## Sr3Al2ZrO8 (P-3m1)
r²SCAN results
remark: has imaginary modes
phonon ω$_{min}$ (imaginary modes negative): -115 1/cm
ω$_{max}$: 994 1/cm
maximum longitudinal phonon frequency at the Gamma point: 993 1/cm

## Mg$_2$HfO$_4$ (C2/m, No. 12)
DD-RSH-CAM with spin-orbit coupling results
calculated energy gap: 7.42 eV

## Pd2Ga2Al, (10-10) film, about 11 Å thick (on the ordered crystal's own axes)
WC results
density of states within about 0.2 eV of the Fermi energy: 0.395 states/eV per atom

## Sc$_3$In$_3$N$_2$O$_2$F$_{20}$ (P1, No. 1)
r²SCAN results
mass per unit volume: 3.44 g cm⁻³
formation energy with respect to competing phases: -3 meV/atom
crystal binding energy relative to isolated atoms: 4.66 eV atom⁻¹

## Ti$_3$CoPt$_2$ (P4/mmm, No. 123)
r²SCAN results
plasma frequency: 3.49 eV
RMS Fermi velocity: 2.83 ×10⁵ m/s
figure of merit ρ$_{0λ}$: 12.9 ×10⁻¹⁶ Ω m²
smallest principal plasma frequency: 2.13 eV
maximum plasma frequency: 4.00 eV
ρ × λ (best axis): 9.90 ×10⁻¹⁶ Ω m²

## Mg$_2$Ag$_5$Ga$_4$ (P-1, No. 2)
r²SCAN results
N(E$_F$): 0.25 per eV per atom

## Cd$_3$PI$_2$Br (Pm, No. 6)
HSE results
calculated minimum direct band gap: 2.19 eV
calculated band gap including spin-orbit coupling: 2.12 eV
calculated direct band gap with SOC: 2.12 eV

## Rb$_2$KScF$_6$ (001) (I4/m, No. 87), outermost layer KScF$_4$, subsurface F and, on the other side, outermost layer F, subsurface 2 Rb
r²SCAN results
γ$_{avg}$: 0.46 J/m²
occupied surface-state energy relative to the VBM: 1.50 eV
azimuthally averaged mean surface stress (tensile > 0): 0.3 N/m